{"compound": "monoclinic K2CoPt2O6", "space_group": "No. 12", "method": "r2SCAN+U", "Co spin moment magnitude (with SOC) [μ_B]": 2.61, "net spin magnetisation including spin-orbit coupling [μB per formula unit]": 3.00}
{"compound": "tetragonal Sr2MnPaO6", "space_group": "No. 139", "method": "r2SCAN+U", "Mn spin moment magnitude (with SOC) [μ_B]": 3.31}
{"compound": "Rb2NpF6", "space_group": "P-31m", "method": "r2SCAN+U", "Np spin moment magnitude (with SOC) [μ_B]": 2.46, "net spin magnetisation including spin-orbit coupling [μB per formula unit]": 2.87}
{"compound": "rhombohedral Li2MnSnCl6", "space_group": "No. 146", "method": "r2SCAN+U", "Mn spin moment magnitude (with SOC) [μ_B]": 4.51}